Q: What does r2SCAN give for Ti4ON3 (Pm-3m)?
A: The mean linear CTE at 300 K is 8.0 ×10⁻⁶ K⁻¹, the mean αL (300–1000 K) is 9.7 ×10⁻⁶ K⁻¹, the fully quasi-harmonic thermal expansion coefficient at 300 K is 8.4 ×10⁻⁶ K⁻¹, the electronic contribution to the thermal expansion coefficient is 0.1 ×10⁻⁶ K⁻¹, the mean Gruneisen coefficient γ(300 K) is 1.95 and the rate of pressure rise with temperature at constant volume at 300 K is 6.6 MPa/K.

In experiments on MgS (cubic, Fm-3m), the linear thermal expansion coefficient is 14.6 10⁻⁶/K.
Task: estimate the r2SCAN result for MgS (F-43m).
Answer: mean linear CTE at 300 K 5.5 ×10⁻⁶ K⁻¹, mean αL (300–1000 K) 6.7 ×10⁻⁶ K⁻¹, fully quasi-harmonic thermal expansion coefficient at 300 K 5.7 ×10⁻⁶ K⁻¹, mean Gruneisen coefficient γ(300 K) 0.61, rate of pressure rise with temperature at constant volume at 300 K 0.98 MPa/K and relative volume increase due to zero-point motion 0.61 % of volume